| compound | space group | system | functional | remark | result |
|---|---|---|---|---|---|
| SrPt3Zn2 | P6/mmm | - | SevenNet-0 (machine-learned potential) | - | lowest optical phonon at the zone centre (negative if imaginary) 18.81 cm⁻¹ |
| CoNiGe4 | R-3m | under 5 GPa pressure | DFT (PBEsol) | - | lowest optical phonon at the zone centre (negative if imaginary) 78.60 cm⁻¹ |
| LaAlIn2O6 | R-3 | - | r2SCAN meta-GGA | - | lowest optical phonon at the zone centre (negative if imaginary) 103.7 cm⁻¹; mean electronic relative permittivity 3.748; long-wavelength refractive index (mean over directions) 1.936; birefringence (extraordinary less ordinary index) -0.026 |
| BaSr2Al3Sn3H3 | R3 | - | MACE-MPA-0 (machine-learned potential) | - | lowest optical phonon at the zone centre (negative if imaginary) 74.15 cm⁻¹ |
| MgInGaSiO6 | R3 | - | MACE-MPA-0 (machine-learned potential) | - | lowest optical phonon at the zone centre (negative if imaginary) 159.3 cm⁻¹ |
| Li4CuNBrCl | Imm2 | (010) plane strained biaxially by +1%, remaining dimensions unchanged | DFT (PBEsol) | - | lowest optical phonon at the zone centre (negative if imaginary) 86.30 cm⁻¹ |
| ZnPbF6 | R-3 | - | r2SCAN meta-GGA | - | lowest optical phonon at the zone centre (negative if imaginary) -150.6 cm⁻¹; mean electronic relative permittivity 3.377; long-wavelength refractive index (mean over directions) 1.838 |
| WRuAl2 | Ama2 | - | SevenNet-l3i5 (machine-learned potential) | doubtful: it relaxed to a cell whose proportions differ from the given one's by over 8% | lowest optical phonon at the zone centre (negative if imaginary) 61.15 cm⁻¹ |